Calculated properties

- cubic MoCr4Mg [F-43m, No. 216]: GGA-PBEsol unit-cell volume (24 atoms) 309.3 Å³, volume per atom 12.89 Å³
- La2CuS4 [I4/mmm]: SevenNet-0 (machine-learned potential) unit-cell volume (14 atoms) 306.1 Å³
- monoclinic Y3Zr3Sb5As [Cm, No. 8]: PET-MAD-S 1.6 (machine-learned potential) unit-cell volume 629.2 Å³, number of formula units Z 2
- rhombohedral LiZr2(AsO4)3 [R-3c, No. 167]: r²SCAN unit-cell volume (hexagonal axes, 108 atoms) 1626 Å³, volume per atom 15.06 Å³